First-principles data

compound & symmetry & functional & unit cell volume [Å³] & number of formula units Z & volume per atom [Å³] \\
\hline
Ga$_{33}$O$_{47}$ & Pm, monoclinic & r2SCAN meta-GGA & 869.6 & 1 & 10.87 \\